Simulation summary

Formula, Symmetry, Theory, Result
Y5Rh2O12, C2/m, r2SCAN, volume of the unit cell 497.0 Å³; number of atoms in the cell 38
SrCoSi, P4/nmm, PBEsol, volume of the unit cell 131.3 Å³; number of formula units Z 2; volume per atom 21.89 Å³
Mg3BiN, P63/mmc, r2SCAN, unit cell volume 521.4 Å³; number of atoms in the cell 30
CsPt2Se3, R-3m, PET-MAD-S 1.6 (machine-learned potential), "conventional cell volume (hexagonal axes, Z = 6) 1034 Å³"
Cs3Cu5O4, C2/m, PBEsol, volume of the unit cell (24 atoms) 587.5 Å³
WRu, P42/mmc, HSE06, unit cell volume (8 atoms) 119.1 Å³
YScO3, I4/mcm, PBE, volume of the conventional unit cell 251.4 Å³; number of formula units Z 4
Yb, Fm-3m, r²SCANh, cell volume V (4 atoms) 151.2 Å³; volume per atom 37.81 Å³
MoNi3Zn2, P4/mmm, LDA, conventional cell volume 69.28 Å³; number of formula units Z 1
NaGdGeO4, Pnma, r2SCAN, unit cell volume 398.4 Å³; number of formula units Z 4; volume per atom 14.23 Å³
Pt15Hg2Pb4Bi8Te2, R-3m, r²SCAN+rVV10, "cell volume (hexagonal axes, 93 atoms) 2069 Å³"
Sc3InN4, R-3m, PBE, unit cell volume (hexagonal axes) 285.8 Å³; number of formula units Z 3
Ag2Te, P21/c, HSE06, unit cell volume (Z = 4) 315.5 Å³
C12H24Br2FeN24O6, P-1, r²SCAN+rVV10, unit cell volume (Z = 1) 679.0 Å³; volume per atom 9.840 Å³
Cs2CaGeTe2Se2, Fmm2, HSE06+D3, volume of the conventional unit cell 1097 Å³; number of atoms in the cell 32; volume per atom 34.27 Å³
TaOs2, I41/amd, r2SCAN, volume of the conventional unit cell (Z = 8) 367.2 Å³
Hg3O2(TeO3), P3m1, r²SCAN+rVV10, unit cell volume 147.4 Å³; number of formula units Z 1
RbScS2, R-3m, r²SCAN+rVV10, cell volume (hexagonal axes) 288.1 Å³; number of formula units Z 3
In3GaAs2Sb2, Pmm2, PBEsol, conventional cell volume 238.9 Å³; number of formula units Z 1
RhAsO, Pmn21, PBE, volume of the unit cell (Z = 2) 84.30 Å³
otavite (CdCO3), -, PBE+D3, volume of the unit cell (hexagonal axes) 354.8 Å³; number of atoms in the cell 30
rock-salt AgBr, Fm-3m, PET-OMAD-S (machine-learned potential), unit cell volume 182.9 Å³; number of formula units Z 4
CsBH4, P4/nmm, r2SCAN, cell volume 174.5 Å³; number of formula units Z 2; volume per atom 14.54 Å³
Ga7AlSb8, Pmm2, PET-MAD-S 1.6 (machine-learned potential), cell volume V 463.8 Å³; number of formula units Z 1; volume per atom 28.99 Å³